First-principles data

We ran DFT-r2SCAN on PdAu7 [Fm-3m] and found that its unit-cell volume (32 atoms) is 549.4 Å³.